First-principles data

- FeCr9B6 in I4/m: PBE (remark: other calculations of this phase find no net moment) net moment 1.34 μB/formula unit
- PdBaO2 in P4/mmm: r2SCAN net moment 0.00 μB/formula unit
- Nb3SrBa4O12 in Im-3m: r2SCAN net moment 0.97 μB/formula unit
- SnCo2Ni5 in I4/mmm: r2SCAN (remark: another spin order may be lower) net moment 6.07 μB/formula unit
- CuY16Si31 in Fmm2: r2SCAN net moment 0.00 μB/formula unit
- GdInO3 (gadolinium indate) in R-3c: HSE06 (remark: another spin order may be lower) net moment 7.0 μB/formula unit
- ScAgTeSe in P3m1: r2SCAN+rVV10 net moment 0.00 μB/formula unit
- Na4SiS4 in P-421c: r2SCAN net moment 0.00 μB/formula unit
- PdAgBr4 in C2/c: r2SCAN+rVV10 net moment 0.00 μB/formula unit
- VSe2 in P-6m2: LDA (remark: other calculations of this phase find no net moment) net moment 0.66 μB/formula unit
- TcMoBr7 in P-1: r2SCAN+rVV10 (remark: the magnetic order is undecided) net moment 0.75 μB/formula unit
- Ni6Er3Si2 in Im-3m: r2SCAN (remark: 4f moments left out) net moment 0.00 μB/formula unit
- Ta6CrAg2O18 in C2/m: r2SCAN (remark: another spin order may be lower) net moment 2.00 μB/formula unit
- α-formamidinium tin iodide in Amm2: r2SCAN+rVV10 net moment 0.00 μB/formula unit
- AgVSi2O6 in C2/c: r2SCAN (remark: another spin order may be lower) net moment 2.0 μB/formula unit
- ScMgCl4 in P3m1: r2SCAN+rVV10 (remark: the magnetic order is undecided) net moment 1.00 μB/formula unit
- SnNi2Ca2 in Cmmm: r2SCAN net moment 0.00 μB/formula unit
- ZnCa2As2 in Cmc21: r2SCAN net moment 0.00 μB/formula unit
- MgSr3Ge2O8 in C2/c: r2SCAN net moment 0.00 μB/formula unit
- VBa2O4 in I4/mmm: PBEsol (remark: other calculations of this phase find no net moment) net moment 0.78 μB/formula unit
- Sn6Fe6Tm in P6/mmm: r2SCAN (remark: 4f moments left out) net moment 0.00 μB/formula unit
- Sc2I3Cl in C2/m: r2SCAN+rVV10 net moment 0.00 μB/formula unit
- Sc3FeAl3Si2 in P-62m: r2SCAN net moment 0.00 μB/formula unit
- Li2WO4 in I4/mmm: HSE06 net moment 0.00 μB/formula unit